| formula | space group | method | remark | result |
|---|---|---|---|---|
| Ni₂VSi₂ | #139 | PBEsol | another spin order may be lower | magnetic moment per formula unit 0.94 μB |
| Pa₆BCl₁₅ | #229 | r²SCAN+rVV10 | - | magnetic moment 0.00 μB/formula unit |